First-principles data

At the DFT (r2SCAN) level, Sr2CaLa2Ti3O12 (space group P1) shows a volume of the conventional unit cell of 258.2 Å³ and a number of atoms in the cell of 20. According to hybrid DFT (HSE06), orthorhombic O3Sc2 (space group Pbcn, No. 60) has a unit cell volume of 225.0 Å³, a number of atoms in the cell of 20 and a volume per atom of 11.25 Å³. According to DFT (PBEsol), triclinic AlB2GaIn2N6 (space group P1, No. 1) has a cell volume V of 133.2 Å³ and a number of atoms in the cell of 12. At the SevenNet-0 (machine-learned potential) level, orthorhombic HfNbO12Pb4Ti2 (space group Amm2, No. 38) shows a volume of the unit cell of 549.1 Å³ and a number of formula units Z of 2. At the DFT (PBE) level, CuAl2-type NiTa2 (space group I4/mcm, No. 140) shows a cell volume (Z = 4) of 188.9 Å³. At the MACE-MPA-0 (machine-learned potential) level, Y2Sc2InN5 (space group C2/m) shows a unit-cell volume (20 atoms) of 262.5 Å³. According to DFT (PBEsol), rhombohedral Lu2SeSi (space group R-3m, No. 166) has a cell volume (hexagonal axes) of 264.7 Å³ and a number of atoms in the cell of 12. At the DFT (PBEsol) level, CaV2O4 (space group Cmcm) (remark: not the ground state; doubtful) shows a conventional cell volume of 276.9 Å³, a number of atoms in the cell of 28 and a volume per atom of 9.890 Å³. According to DFT (r2SCAN), trigonal KO2Tl (space group P-3m1, No. 164) has a volume of the unit cell of 64.07 Å³ and a number of atoms in the cell of 4. At the DFT (LDA) level, D022 Al3Ta (space group I4/mmm, No. 139) shows a volume of the conventional unit cell of 121.1 Å³, a number of atoms in the cell of 8 and a volume per atom of 15.14 Å³. According to CHGNet 0.3.0 (machine-learned potential), La-123 (Ba2Cu3LaO7) has a volume of the conventional unit cell (13 atoms) of 185.0 Å³. At the r2SCAN+D3(BJ) level, Cu3AgBr2Cl6 (space group Cm) shows a volume of the unit cell (24 atoms) of 553.8 Å³.